Calculated properties

Task: estimate the PET-OMAD-S (machine-learned potential) result for InGaAl2BP5 [Cm].
Answer: bulk modulus 86 GPa

Task: estimate the r2SCAN+rVV10 result for Ba2SiAs2 [P21/c].
Answer: field gradient Vzz (Si) 1.82 ×10²¹ V/m² and field gradient's asymmetry (Si) 0.87